With r2SCAN+rVV10, harmonic, we obtain for Be2PoTe (space group I-42d) a lowest optical phonon frequency ω_opt(Γ) in r2SCAN (< 0 if imaginary) of 79 cm⁻¹, a r2SCAN wavenumber of the highest optical mode at Γ excluding the non-analytical term of 528 cm⁻¹, a r2SCAN minimum phonon frequency ω_min over cell-doubling modes (< 0 if imaginary) of 57 cm⁻¹, a frequency of the most unstable phonon mode from r2SCAN (negative, or 0 if all modes are stable) of 0 cm⁻¹, a highest r2SCAN phonon frequency of 529 cm⁻¹ and a mode-averaged phonon frequency ω_avg from the r2SCAN meta-GGA of 267 cm⁻¹.

Calculations on monoclinic Nb2SrO6 with r2SCAN, harmonic yield a lowest optical phonon frequency ω_opt(Γ) in r2SCAN (< 0 if imaginary) of 81 cm⁻¹, a r2SCAN wavenumber of the highest optical mode at Γ excluding the non-analytical term of 889 cm⁻¹, a r2SCAN minimum phonon frequency ω_min over cell-doubling modes (< 0 if imaginary) of 50 cm⁻¹, a frequency of the most unstable phonon mode from r2SCAN (negative, or 0 if all modes are stable) of 0 cm⁻¹, a highest r2SCAN phonon frequency of 889 cm⁻¹ and a mode-averaged phonon frequency ω_avg from the r2SCAN meta-GGA of 358 cm⁻¹.